| Crystal | Symmetry | System | Functional | Result |
|---|---|---|---|---|
| WMoRhCu | Pmmm | same cell size and shape as WMoRhPt | DFT (PBEsol) | lowest zone-center optical phonon frequency (negative if imaginary) 114.6 1/cm; electron-phonon coupling constant λ 1.719; conduction-electron mean free path at room temperature 2.261 nm |
| Ba2Ir3Al9 | C2/c | - | DFT (r2SCAN) | calculated Eg^SOC 0.00 eV |
| Co2ZrGe | Fm-3m | - | DFT (r2SCAN) | interband contribution to ε2 at 3 eV 22; interband contribution to ε2 at 5 eV 12 |
| La5Ir3Ga2 | I2_13 | - | DFT (r2SCAN) | reflectance (λ = 450 nm) 50 %; reflectance (λ = 550 nm) 46 %; reflectance (λ = 633 nm) 46 %; reflectance (λ = 650 nm) 47 % |